r2SCAN with HSE06 band edges gives interstitial Li in CsLiCN2 (P2/c) (in the growth that favours it most) a formation energy (charge +1, Fermi level at VBM) of -0.87 eV.
r2SCAN with HSE06 band edges predicts that V_{In} in SrCuInS3 (P21/m) (growth conditions giving the lowest defect formation energy) has a formation energy (charge +1, Fermi level at VBM) of 2.35 eV and a formation energy (charge -3, Fermi level at VBM) of 3.36 eV.
r2SCAN with HSE06 band edges predicts that O_{i} in Al2Ge2O7 (C2/c) (growth conditions giving the lowest defect formation energy) has a formation energy (charge +1, Fermi level at VBM) of 0.99 eV, a formation energy (charge 0, Fermi level at VBM) of 3.41 eV, a formation energy (charge -1, Fermi level at VBM) of 6.07 eV and a formation energy (charge -2, Fermi level at VBM) of 8.92 eV.
r2SCAN+rVV10 with HSE06 band edges predicts that Cu_{Mg} in B8 MgTe (growth conditions giving the lowest defect formation energy) (remark: further charges may be stable) has a formation energy (charge 0, Fermi level at VBM) of 0.97 eV and a formation energy (charge -1, Fermi level at VBM) of 1.66 eV.
r2SCAN+rVV10 with HSE06 band edges gives Ta_{Zn} in cubic ZnTe (growth conditions giving the lowest defect formation energy) a formation energy (charge +3, Fermi level at VBM) of 1.33 eV, a formation energy (charge +2, Fermi level at VBM) of 1.27 eV, a formation energy (charge +1, Fermi level at VBM) of 1.49 eV, a formation energy (charge 0, Fermi level at VBM) of 3.14 eV and a formation energy (charge -1, Fermi level at VBM) of 5.50 eV.
r2SCAN+rVV10 with HSE06 band edges predicts that Nd on Ge's site in Ge4SeS3 (P-1) (site 2i at 0.38 0.25 0.88, in the growth that favours it most) (remark: further charges may be stable) has a formation energy (charge +1, Fermi level at VBM) of 0.36 eV and a formation energy (charge 0, Fermi level at VBM) of 1.98 eV.
r2SCAN with HSE06 band edges gives V_{Si} in Zn2Si2As3P (C2) (growth conditions giving the lowest defect formation energy) a formation energy (charge -4, Fermi level at VBM) of 7.64 eV.
r2SCAN with HSE06 band edges gives F_{O} in RbBaScSi3O9 (P21/c) (Wyckoff site 4e at 0.1, 0.71, 0.0, growth conditions giving the lowest defect formation energy) a formation energy (charge +1, Fermi level at VBM) of -3.34 eV and a formation energy (charge -1, Fermi level at VBM) of 6.91 eV.
r2SCAN with HSE06 band edges gives interstitial O in rutile TiO2 (P42/mnm) (in the growth that favours it most) (remark: further charges may be stable) a formation energy (charge 0, Fermi level at VBM) of 3.24 eV and a formation energy (charge -2, Fermi level at VBM) of 6.72 eV.
r2SCAN with HSE06 band edges predicts that V_{Rb} in Rb2Cd(SeO3)2 (R-3m) (growth conditions giving the lowest defect formation energy) (remark: further charges may be stable) has a formation energy (charge -1, Fermi level at VBM) of 2.35 eV.
r2SCAN+rVV10 with HSE06 band edges predicts that V_{Mg} in Ag14Mg2Te9 (P-1) (growth conditions giving the lowest defect formation energy) has a formation energy (charge 0, Fermi level at VBM) of 0.28 eV, a formation energy (charge -1, Fermi level at VBM) of 0.29 eV and a formation energy (charge -2, Fermi level at VBM) of 0.33 eV.
r2SCAN with HSE06 band edges predicts that Al_{Ca} in dmitryivanovite (CaAl2O4) (Wyckoff site 4e at 0.0, 0.21, 0.13, growth conditions giving the lowest defect formation energy) has a formation energy (charge +1, Fermi level at VBM) of -2.12 eV, a formation energy (charge 0, Fermi level at VBM) of 3.27 eV and a formation energy (charge -1, Fermi level at VBM) of 8.79 eV.
r2SCAN+rVV10 with HSE06 band edges gives H_{i} in Ta2PdS6 (C2/m) (growth conditions giving the lowest defect formation energy) a formation energy (charge +1, Fermi level at VBM) of 0.62 eV, a formation energy (charge 0, Fermi level at VBM) of 0.91 eV and a formation energy (charge -1, Fermi level at VBM) of 1.95 eV.
r2SCAN with HSE06 band edges gives N_{O} in LiGaW2O8 (P2/c) (Wyckoff position 4g (0.39, 0.12, 0.91), chemical potential limit giving the lowest defect formation energy) (remark: further charges may be stable) a formation energy (charge +3, Fermi level at VBM) of -1.48 eV, a formation energy (charge +1, Fermi level at VBM) of 1.47 eV, a formation energy (charge 0, Fermi level at VBM) of 3.11 eV and a formation energy (charge -1, Fermi level at VBM) of 5.12 eV.
r2SCAN+rVV10 with HSE06 band edges gives Se vacancy in 2H-MoSe2 (P63/mmc) (in the growth that favours it most) a formation energy (charge 0, Fermi level at VBM) of 1.85 eV, a formation energy (charge -1, Fermi level at VBM) of 2.79 eV and a formation energy (charge -2, Fermi level at VBM) of 4.37 eV.
r2SCAN with HSE06 band edges gives Bi_{Zn} in Bi2ZnZrO6 (R3) (growth conditions giving the lowest defect formation energy) (remark: further charges may be stable) a formation energy (charge +1, Fermi level at VBM) of -1.98 eV, a formation energy (charge 0, Fermi level at VBM) of 1.45 eV and a formation energy (charge -1, Fermi level at VBM) of 4.33 eV.
r2SCAN with HSE06 band edges predicts that Sb_{Sn} in TiSnO4 (I41md) (growth conditions giving the lowest defect formation energy) has a formation energy (charge +1, Fermi level at VBM) of -3.00 eV and a formation energy (charge -1, Fermi level at VBM) of 3.55 eV.
r2SCAN+rVV10 with HSE06 band edges predicts that Br_{Se} in SrAl2Se4 (Cccm) (Wyckoff position 8l (0.24, 0.92, 0), growth limit with the lowest defect formation energy) (remark: further charges may be stable) has a formation energy (charge +1, Fermi level at VBM) of -1.16 eV, a formation energy (charge 0, Fermi level at VBM) of 2.08 eV and a formation energy (charge -1, Fermi level at VBM) of 4.85 eV.
r2SCAN with HSE06 band edges predicts that Fe on Mo's site in BaMo4O8(PO4)2 (I-42m) (in the growth that favours it most) (remark: further charges may be stable) has a formation energy (charge 0, Fermi level at VBM) of 2.54 eV and a formation energy (charge -1, Fermi level at VBM) of 3.74 eV.
r2SCAN with HSE06 band edges predicts that Ti on Nb's site in sulvanite Cu3NbS4 (P-43m) (in the growth that favours it most) has a formation energy (charge 0, Fermi level at VBM) of 0.72 eV and a formation energy (charge -1, Fermi level at VBM) of 1.01 eV.
r2SCAN+rVV10 with HSE06 band edges gives S_{O} in SbPO4 (P21/m) (Wyckoff site 2e at 0.39, 0.25, 0.55, growth conditions giving the lowest defect formation energy) (remark: further charges may be stable) a formation energy (charge +1, Fermi level at VBM) of -0.08 eV and a formation energy (charge 0, Fermi level at VBM) of 1.00 eV.
r2SCAN+rVV10 with HSE06 band edges predicts that V_{Al} in ordered In0.875Al0.125P (F-43m) (growth conditions giving the lowest defect formation energy) (remark: further charges may be stable) has a formation energy (charge +1, Fermi level at VBM) of 1.62 eV, a formation energy (charge 0, Fermi level at VBM) of 2.98 eV, a formation energy (charge -1, Fermi level at VBM) of 4.16 eV, a formation energy (charge -2, Fermi level at VBM) of 5.26 eV and a formation energy (charge -3, Fermi level at VBM) of 6.00 eV.
r2SCAN+rVV10 with HSE06 band edges predicts that interstitial S in 3R-MoSeS (R3m) (in the growth that favours it most) has a formation energy (charge +1, Fermi level at VBM) of 3.62 eV, a formation energy (charge 0, Fermi level at VBM) of 3.40 eV and a formation energy (charge -2, Fermi level at VBM) of 6.83 eV.
r2SCAN with HSE06 band edges gives Al_{Zr} in BaZr(BO3)2 (R-3) (growth conditions giving the lowest defect formation energy) (remark: further charges may be stable) a formation energy (charge 0, Fermi level at VBM) of 1.39 eV and a formation energy (charge -1, Fermi level at VBM) of 2.97 eV.